| Crystal | Symmetry | Theory | Result |
|---|---|---|---|
| ZrNiAg | #129 | r2SCAN | unscreened free-carrier plasma energy ħω_p 3.97 eV; lowest principal unscreened plasma frequency 3.32 eV; lowest plasmon energy ħω_pl 12.09 eV; solar absorptance at zero transmittance 49 %; luminous transmittance of a 10 nm thick film 19 %; hyperbolic bandwidth 0.00 eV |
| Sc₂SnSe | #59 | r2SCAN | unscreened free-carrier plasma energy ħω_p 2.63 eV; lowest principal unscreened plasma frequency 1.86 eV; lowest plasmon energy ħω_pl 15.97 eV; solar absorptance at zero transmittance 51 %; luminous transmittance of a 10 nm thick film 31 %; hyperbolic bandwidth 0.00 eV |
| Sr₃Au₂In₄ | #12 | r2SCAN | unscreened free-carrier plasma energy ħω_p 3.23 eV; lowest principal unscreened plasma frequency 2.33 eV; lowest plasmon energy ħω_pl 10.86 eV; LSPR quality factor −ε′/ε″ (λ = 633 nm) 0.27; solar absorptance at zero transmittance 42 %; luminous transmittance of a 10 nm thick film 26 % |
| LaCu₂Al₃ | #63 | r2SCAN | unscreened free-carrier plasma energy ħω_p 2.41 eV; lowest principal unscreened plasma frequency 2.07 eV; lowest plasmon energy ħω_pl 13.79 eV; LSPR quality factor −ε′/ε″ (λ = 633 nm) 0.08; solar absorptance at zero transmittance 39 %; luminous transmittance of a 10 nm thick film 20 % |
| AlHf3N2 | P63/mmc | r2SCAN | unscreened free-carrier plasma energy ħω_p 2.91 eV; lowest principal unscreened plasma frequency 2.60 eV; lowest plasmon energy ħω_pl 15.92 eV; LSPR quality factor −ε′/ε″ (λ = 633 nm) 0.03; solar absorptance at zero transmittance 43 %; luminous transmittance of a 10 nm thick film 19 % |
| Hf₄Pd₁₅Al | #123 | r2SCAN | unscreened free-carrier plasma energy ħω_p 2.58 eV; lowest principal unscreened plasma frequency 2.13 eV; lowest plasmon energy ħω_pl 9.64 eV; solar absorptance at zero transmittance 45 %; luminous transmittance of a 10 nm thick film 10 %; hyperbolic bandwidth 0.00 eV |
| V4MnRu | P4/mmm | r2SCAN | unscreened free-carrier plasma energy ħω_p 3.69 eV; lowest principal unscreened plasma frequency 2.39 eV; lowest plasmon energy ħω_pl 10.52 eV; solar absorptance at zero transmittance 38 %; luminous transmittance of a 10 nm thick film 13 %; hyperbolic bandwidth 0.00 eV |
| MgNi₃Zn₂ | #123 | r2SCAN | unscreened free-carrier plasma energy ħω_p 5.73 eV; lowest principal unscreened plasma frequency 5.35 eV; lowest plasmon energy ħω_pl 14.88 eV; LSPR quality factor −ε′/ε″ (λ = 633 nm) 0.62; solar absorptance at zero transmittance 38 %; luminous transmittance of a 10 nm thick film 36 % |